DFT results

Formula & Space group & System & Functional & Remark & Highest phonon wavenumber at q = 0 (without LO–TO splitting) [cm-1] & measured \\
\hline
TiSiC2 & Pmn2_1 & - & PET-OMAD-S (machine-learned potential) & without LO-TO splitting & 743 & - \\
ordered Mg0.5Hg0.5O & R-3m & - & DFT-PBEsol & without LO-TO splitting & 669 & - \\
Ca3Sc4O9 & R3 & on the lattice of Sr3Sc4O9 & DFT-PBEsol & without LO-TO splitting & 662 & - \\
Pd3Au4 & Immm & - & MACE-MPA-0 (machine-learned potential) & without LO-TO splitting & 159 & - \\
In4BP4As & I-4m2 & at 1 GPa & DFT-PBEsol & without LO-TO splitting & 505 & - \\
InSnP & F-43m & - & DFT-PBEsol & doubtful; without LO-TO splitting & 101 & - \\
BAlAs2 & Pmm2 & -3% biaxial strain in the (001) plane & DFT-r2SCAN & without LO-TO splitting & 648 & - \\
BaB2HfO6 & R-3 & +2% uniaxial strain along [11-20] & MACE-MPA-0+D3(BJ) (machine-learned potential) & without LO-TO splitting & 1198 & - \\
Ru2CuAl & P4/mmm & - & DFT-PBEsol & without LO-TO splitting & 353 & - \\
neodymium vanadate & I4_1/amd & - & DFT (LDA) & without LO-TO splitting & 905 & highest zone-centre phonon 871 cm⁻¹ (zircon, single crystal, 298 K, A1g, highest Raman-active mode) \\
CoNiCuAl3 & Amm2 & - & MACE-MPA-0 (machine-learned potential) & without LO-TO splitting & 360 & - \\
Sr4Sb2O & I4mm & on the lattice of Sr4Bi2O & DFT-PBEsol & without LO-TO splitting & 270 & - \\
Fe2Pt3Ni & C2/m & - & EAM (force field) & without LO-TO splitting & 238 & - \\
WPdNi & Cmcm & - & DFT-HSE06 & without LO-TO splitting & 281 & - \\
In5S5Br & Pmn2_1 & - & DFT-r2SCAN & without LO-TO splitting & 328 & - \\
Ti2PtAl3 & Cmmm & - & DFT-PBEsol & without LO-TO splitting & 356 & - \\
AgGa2S3I & Cm & - & DFT-r2SCAN & without LO-TO splitting & 364 & - \\
TlAlTe2 & I-42d & - & HSE06+D3 & without LO-TO splitting & 350 & - \\
Ca3Ge2P4 & P2_1/c & - & DFT-r2SCAN & without LO-TO splitting & 371 & - \\
ordered MgS0.25Se0.75 & Pm-3m & -1% uniaxial strain along [001] & DFT-PBEsol & without LO-TO splitting & 261 & - \\
silicon tetrafluoride & I-43m & at 8 GPa & HSE06+D3 & without LO-TO splitting & 995 & - \\
Y3BiS6 & P2_1/m & - & DFT-r2SCAN & has imaginary modes; without LO-TO splitting & 335 & - \\
Ca2Cu2HfS5 & C2/m & - & DFT-r2SCAN & without LO-TO splitting & 334 & - \\
AuGeTe4 & C2/m & +2.4% biaxial strain in the (010) plane, other dimensions held & DFT-r2SCAN & without LO-TO splitting & 160 & - \\